r2SCAN+rVV10 gives Pt(001) on Y2SiO5(001) (X2 oxyorthosilicate structure) an interface spacing of 2.11 Å.